Computed values

- KLiMgCl4 in P21/m: r2SCAN+rVV10 volume of the conventional unit cell (Z = 2) 344.4 Å³
- Li6Mn5O12 in C2, no. 5: r2SCAN+U unit-cell volume 414.5 Å³, number of atoms in the cell 46